Formula & Space group & Case & Theory & Remark & Result \\
\hline
orthorhombic Sr$_{3}$CaPd$_{4}$P$_{4}$ & #25 & - & WC & - & electronic density of states near the Fermi level (within about 0.4 eV) 0.463 states/eV per atom \\
orthorhombic Hf$_{2}$TiCu$_{3}$Ga$_{3}$ & #38 & - & r2SCAN meta-GGA & - & electronic density of states near the Fermi level (within about 0.4 eV) 0.383 states/eV per atom; energy relative to the composition-weighted average of HfCuGa and TiCuGa in their P$\bar{6}$2m forms 3.482 meV/atom \\
tetragonal SrRh$_{2}$B$_{2}$N & #139 & neutral nitrogen-site vacancy, 30-atom supercell & TM & - & electronic density of states near the Fermi level (within about 0.4 eV) 0.229 states/eV per atom \\
Ag3PdZn2Si4 & C2 & - & rev-vdW-DF2 & - & electronic density of states near the Fermi level (within about 0.4 eV) 0.306 states/eV per atom \\
trigonal Sc$_{3}$NiGa$_{3}$Si$_{2}$ & #157 & neutral silicon-site vacancy, 27-atom supercell & DFT-LDA & - & electronic density of states near the Fermi level (within about 0.4 eV) 0.456 states/eV per atom \\
tetragonal Zr$_{2}$Ti$_{2}$Mn$_{3}$Rh & #99 & 2/2 superlattice & DFT-LDA & - & electronic density of states near the Fermi level (within about 0.4 eV) 1.127 states/eV per atom; spin polarisation near the Fermi level -31.06 % \\
orthorhombic FeAl$_{6}$ & #63 & - & r²SCAN-L & - & electronic density of states near the Fermi level (within about 0.4 eV) 0.330 states/eV per atom \\
tetragonal NiAu$_{2}$ & #139 & - & DFT (PBEsol) & - & electronic density of states near the Fermi level (within about 0.4 eV) 1.176 states/eV per atom \\
trigonal Sn$_{3}$Pt$_{2}$Te$_{10}$ & #164 & - & r2SCAN meta-GGA & - & electronic density of states near the Fermi level (within about 0.4 eV) 0.356 states/eV per atom \\
tetragonal AuCu$_{2}$InS$_{4}$ & #121 & neutral gold-site vacancy, 32-atom supercell & r2SCAN meta-GGA & doubtful: the average over energy may be far from the value at the Fermi level itself, and can even change the other way & electronic density of states near the Fermi level (within about 0.4 eV) 0.632 states/eV per atom \\
tetragonal Sc$_{5}$Co$_{4}$Sb & #123 & ISPIN = 1 & DFT (PBEsol) & - & electronic density of states near the Fermi level (within about 0.4 eV) 0.581 states/eV per atom; ΔE vs. the FM-initialized calculation 3.23 meV per Co atom \\
monoclinic La$_{3}$YSc$_{2}$Se$_{3}$S$_{3}$ & #8 & - & HSE06 hybrid DFT & - & electronic density of states near the Fermi level (within about 0.4 eV) 0.360 states/eV per atom \\
cubic titanium monoantimonide & #198 & - & HSE06 hybrid DFT & - & electronic density of states near the Fermi level (within about 0.4 eV) 0.434 states/eV per atom \\
rhombohedral Bi$_{2}$Sn$_{3}$P$_{6}$ & #160 & cell parameters taken from Bi$_{2}$Sn$_{3}$As$_{6}$ & HSE06 hybrid DFT & - & electronic density of states near the Fermi level (within about 0.4 eV) 0.188 states/eV per atom \\
orthorhombic Pt$_{5}$PdAg$_{2}$ & #69 & - & OFR2 & - & electronic density of states near the Fermi level (within about 0.4 eV) 1.122 states/eV per atom \\
WMoAl10 & P312 & neutral W-on-Al antisite (site 2 of 5), 36-atom cell & BEEF-vdW & - & electronic density of states near the Fermi level (within about 0.4 eV) 0.299 states/eV per atom \\